DFT results

Crystal  Symmetry  Case  Method  Remark  Result
GaRh3Mg3  Cmmm, no. 65  -  r2SCAN  -  elastic constant (C44) 53.6 GPa; elastic constant (C55) 62.3 GPa; elastic constant (C66) 53.9 GPa
Ti2FePtSb2  I-42d  Te on Sb's site, in the growth that favours it most  r2SCAN with HSE06 band edges  further charges may be stable  formation energy with Fermi level in mid gap 0.67 eV
LaYIn2O6  Pmn21  -  PBEsol  -  static dielectric constant 23.2
barium fluorogermanate  R-3, no. 148  -  r2SCAN  -  gap slope with pressure 131 meV/GPa; theoretical gap slope with log volume -5.73 eV; theoretical least direct gap slope with log volume -5.73 eV; hydrostatic bulk modulus 43.8 GPa
IrRhCa  Imma, no. 74  -  r2SCAN  -  field gradient Vzz (Ca) -0.32 ×10²¹ V/m²; field gradient's asymmetry (Ca) 0.02; quadrupole coupling size (Ca) 0.314 MHz; highest NQR line (Ca) 0.067 MHz
Sc2SiTe  R-3m, no. 166  -  PBEsol+SOC  -  electron phonon coupling lambda 0.13; three lowest branches share of lambda 25 %; superconducting temperature 0.00 K; superconducting temperature anisotropic 0.00 K; Sommerfeld coefficient with phonon enhancement 2.2 mJ/(K² mol of formula units); states of both spins at Fermi level 0.20 per eV per atom
Ni3B (001) contact to SrMoO4 (101)  -  -  r2SCAN+rVV10 with HSE06 band edges  this method failed a lab check: a barrier's change between two metals on one substrate  electron barrier 1.21 eV; hole barrier 3.97 eV
Sm3Os2O10  P-1  -  r2SCAN  -  sizes of spin moments without 4f moments (with spin-orbit coupling, Os) 0.49 μB
Al7La12Si  I4/mcm, no. 140  -  r2SCAN  -  nearest neighbours (Al–Al) 2.76 Å; nearest neighbours (La–Si) 3.10 Å; nearest neighbours (La–La) 3.16 Å; nearest neighbours (La–Al) 3.21 Å
CrInF6  R-3, no. 148  -  r2SCAN+U  -  bulk over shear modulus 0.95; longitudinal sound speed 4.03 km/s; transverse sound speed 2.67 km/s; mean sound speed 2.92 km/s; Debye temperature 369 K; minimum lattice thermal conductivity 0.94 W/(m K)
hexagonal gadox  -  +1.5% biaxial strain in the (11-20) plane  r2SCAN  -  net magnetic moment 2.80 μB/atom
Lu2ZnS4  Pnma  -  r2SCAN  -  elastic constant (C11) 112 GPa; elastic constant (C12) 50.1 GPa; elastic constant (C13) 52.6 GPa; elastic constant (C22) 117 GPa; elastic constant (C23) 51.2 GPa; elastic constant (C33) 134 GPa
CdBeSi2P4  I-4, no. 82  lithium at the cadmium position, in the growth that favours it most  r2SCAN with HSE06 band edges  -  formation energy with Fermi level at valence band top (charge +1) 1.89 eV; formation energy with Fermi level at valence band top (charge 0) 1.33 eV; formation energy with Fermi level at valence band top (charge -1) 1.38 eV
Ti3ZrTe8  R-3m, no. 166  -1.5% uniaxial strain along [1-100]  r2SCAN+D3(BJ)  -  mean transverse strain 0.350 %
fibrous red P  P-1  -  r2SCAN+SOC  -  undoped conductivity over relaxation time (900 K) 0.00011 ×10¹⁸ per Ω m s
SrMnPtO6  P312  at 300 K  r2SCAN  -  lattice thermal conductivity (a) 7.5 W/(m K); lattice thermal conductivity (b) 7.5 W/(m K); lattice thermal conductivity (c) 3.4 W/(m K)
Hg3Zn3Se4Te2  P3m1  -1.5% uniaxial strain along [0001]  HSEsol  -  theoretical band gap 0.48 eV
InBi3Te4  I4/mmm, no. 139  -  r2SCAN+rVV10  -  volume 32.8 Å³/atom
non-crystalline Ta0.65Hf0.35O2.325  -  -  r2SCAN+rVV10  a learned potential made the glass; this method failed its lab check; its conductivities tend to be low  Allen-Feldman thermal conductivity (100 K) 0.357 W/(m K); Allen-Feldman thermal conductivity (150 K) 0.480 W/(m K); Allen-Feldman thermal conductivity (200 K) 0.571 W/(m K); Allen-Feldman thermal conductivity (250 K) 0.639 W/(m K); Allen-Feldman thermal conductivity (400 K) 0.757 W/(m K); Allen-Feldman thermal conductivity (500 K) 0.796 W/(m K)
SnGeTe2  R3m, no. 160  tellurium interstitial  r2SCAN+rVV10 with HSE06 band edges  further charges may be stable  transition level above valence band (0/-1) 0.01 eV; transition level below conduction band (0/-1) 0.27 eV; transition level above valence band (-1/-2) 0.03 eV; transition level below conduction band (-1/-2) 0.25 eV
TiSc3O6  P-1, no. 2  -  r2SCAN+U  -  hole mass (at 3° from c) 3.9 m_e; hole mass (at 4° from the normal to the bc plane) 14 m_e
NaMgCl3  R-3  -  HSE06  -  theoretical least direct gap 6.78 eV; theoretical band gap with spin-orbit coupling 6.75 eV
MoCa2Li3O6  C2/m, no. 12  -  HSE06  -  sizes of the largest moments within atomic spheres (Mo) 0.53 μB
RuSmAsO  P4/nmm, no. 129  -  r2SCAN  -  unscreened plasma energy of free electrons 2.74 eV; least unscreened plasma energy over polarisations 0.36 eV; lowest plasmon 16.46 eV; sunlight absorbed by an opaque piece 61 %; daylight through a 10 nm film 26 %; width of hyperbolic range 0.32 eV
NiFeBaP2  I-4m2, no. 119  -  r2SCAN  -  bulk modulus 76 GPa
CdCoGd4  F-43m, no. 216  double counting: fixed, bands: pbesol, kelvin: 600  PBEsol+DMFT at 600 K with a fixed double counting  -  magnetic ions' share of the states at the poorer edge of the gap by DMFT, taken as 0 if there is no gap or a wide band sets it 0.00 %
Fr2NaAmCl6  Fm-3m  -  HSE06  -  theoretical least direct gap 3.07 eV
K3Zn2F7  I4/mmm  Sr substituting for K (12-fold site), 1 in 6  PBEsol  -  substitution energy -0.25 eV
BiInAu3  P2_1/m, no. 11  -  r2SCAN  -  nearest neighbours (Au–In) 2.77 Å; nearest neighbours (Au–Bi) 2.92 Å
AlSc2SiGe  Imm2, no. 44  -  HSE06  -  density of states within about 0.2 eV of the Fermi level 0.400 states/eV per atom; shear modulus (Hill average) 58.92 GPa; Young's modulus (Hill average) 147.6 GPa; Poisson's ratio (Hill average) 0.253; longitudinal speed of sound in a polycrystal 6.653 km/s; transverse speed of sound in a polycrystal 3.828 km/s
Al6AgCuNi4  C2/m, no. 12  -  r2SCAN  -  density of states within about 0.4 eV of the Fermi level 0.302 states/eV per atom; highest zone-centre vibration of the computed cell 383.4 cm⁻¹; energy of mixing from Ni2CuAl3 and Ni2AgAl3 in the Cmmm structure 9.224 meV/atom
VFe3Pt4  Pmma  -  r2SCAN  -  sizes of spin moments (with spin-orbit coupling, V) 1.58 μB; sizes of spin moments (with spin-orbit coupling, Pt) 0.29 μB; net spin moment (with spin-orbit coupling) 8.76 μB per formula unit